When CH2N4 (P1, No. 1) is calculated with r2SCAN+rVV10, the CBM effective mass is 2.10 m₀. When FrK2Sb (Fm-3m, No. 225) is calculated with r2SCAN+rVV10, the CBM effective mass is 0.15 m₀. When AgY2AsTe2 (I-4m2, No. 119) is calculated with mBEEF, the CBM effective mass is 1.29 m₀. When Ga2InPAs2 (Imm2, No. 44) is calculated with rSCAN, the CBM effective mass is 0.06 m₀. When Li2MgMnBr6 (R3) is calculated with r2SCAN+U, the CBM effective mass is 4.00 m₀. We ran r²SCAN on Gd2W4O15 (P-1, No. 2) and found that its CBM effective mass is 12.00 m₀. When HgMnI3 (P-1, No. 2) is calculated with r2SCAN+U+rVV10, the CBM effective mass is 3.20 m₀. We ran GGA-PBEsol on MgLa2HfO6 (R-3) and found that its CBM effective mass is 2.19 m₀. We ran r2SCAN+U+rVV10 on Cr2O5 (P-1) and found that its CBM effective mass is 6.20 m₀. When Fr2BaNb2O7 (C2/m, No. 12) is calculated with r²SCAN, the CBM effective mass is 0.85 m₀. We ran GGA-PBEsol on SnPb2STe2 (P-3m1, No. 164) (remark: doubtful: the gap is so narrow that the bands may be inverted) and found that its CBM effective mass is 0.12 m₀. We ran r2SCAN+rVV10 on RbTl2I3 (I4/mmm, No. 139) and found that its CBM effective mass is 0.42 m₀. We ran SCAN+rVV10 on AgGaS2 (P3m1, No. 156) (+3% uniaxial strain along [11-20], other dimensions held) (remark: doubtful: the cells may differ in a second way, such as a distortion that only some of them made, so their differences needn't come from the stated change) and found that its CBM effective mass is 0.43 m₀. We ran GGA-PBEsol on CO2 phase I (at 2 GPa) and found that its CBM effective mass is 0.75 m₀. We ran GLLB-SC on Hg2Zn4S3Se3 (P3m1, No. 156) and found that its CBM effective mass is 0.10 m₀. When K2BeSiSe4 (Fddd) is calculated with r2SCAN+rVV10, the CBM effective mass is 1.20 m₀.